Computed values

Task: estimate the DFT-r2SCAN result for Si3Sn2 (space group Cm).
Answer: average bond length from Sn to its 4 closest atoms 2.679 angstrom

Q: What does DFT-HSE06 give for GeMg4N8Sn3 (space group P1)?
A: The average bond length from Sn to its 4 closest atoms is 2.055 angstrom.